Compound & Theory & Maximum first-shell Ba–neighbour separation r$_{max}$ [Å] \\
\hline
brownmillerite Ba$_{2}$In$_{2}$O$_{5}$ & r2SCAN & 2.883 \\